formula, space group, method, conventional cell volume [Å³], number of atoms in the cell
praseodymium nickel silicide (PrNi2Si3), P6/mmm, PET-OMat-S (machine-learned potential), 89.30, 6